First-principles data

crystal  space group  method  result
CrMo5Ge2  P-4m2  PBEsol  unit cell volume (8 atoms) 114.7 Å³; volume per atom 14.34 Å³
Ba3LaIr2O9  C2/c  r2SCAN  unit cell volume (Z = 4) 924.0 Å³